First-principles data

According to diffusion Monte Carlo on cohesion (with LDA's fixed nodes, against r2SCAN+rVV10), BaSrSiSe4 [No. 11] has a cohesive energy correction ΔE_coh from diffusion quantum Monte Carlo of -0.11 eV atom⁻¹.
According to r2SCAN+DMFT at 600 K with a fixed double counting, chromium cobalt phosphide (Cr2Co4P3) [No. 62] has a spectral weight on magnetic ions normalised to the total at the poorer edge of the DMFT energy gap, assigned 0 if there is no gap or a broad band sets it of 0.00 %.
At the r²SCAN level, AgV2S4 [C2/m] shows a Curie temperature of 357 K, a T_ord (mean field) of 713 K, a Curie-Weiss temperature θCW of 713 K and a magnon band width of 434 meV.
At the r²SCAN level, intermetallic SrMgAg2Sn2 [No. 164] shows an absorptive part of the interband relative permittivity at 3 eV of 17 and an absorptive part of the interband relative permittivity at 5 eV of 5.3.
At the HSE06 + SOC level, ScSbS3 [No. 11] shows a conductivity-to-relaxation-time ratio (undoped, most conductive direction, 600 K) of 2e-05 ×10¹⁸ per Ω m s, a conductivity-to-relaxation-time ratio (undoped, most conductive direction, 900 K) of 0.0026 ×10¹⁸ per Ω m s, a σ/τ (no doping, second principal direction, T = 600 K) of 1.8e-05 ×10¹⁸ per Ω m s, a σ/τ (no doping, second principal direction, T = 900 K) of 0.0022 ×10¹⁸ per Ω m s, an intrinsic conductivity per relaxation time σ/τ at 600 K along the least conductive axis of 6.4e-06 ×10¹⁸ per Ω m s and an intrinsic conductivity per relaxation time σ/τ at 900 K along the least conductive axis of 0.00065 ×10¹⁸ per Ω m s.
At the r²SCAN level, barium aluminum hydride (Ba2AlH7) [No. 15] shows an electron density-of-states effective mass of 2.6 m_e, a conduction-band effective DOS at 300 K of 1.1e+20 cm⁻³, an energy offset of the second conduction band from the first of 0.17 eV, an effective hole mass of 1.8 m_e, a density of states effective mass of holes of 3.0 m_e and an effective density of states at the valence band edge at 300 K of 1.3e+20 cm⁻³.
According to HSE06+D3, InAsO3 [No. 62] has a magnetic moment per atom of 0.00 μB/atom.
According to GW (G0W0@r2SCAN), strontium copper oxide (Sr2Cu3O5) [No. 71] has a quasi-particle pole strength at the valence band top of 0.64 and a quasiparticle renormalization factor Z at the CBM of 0.63.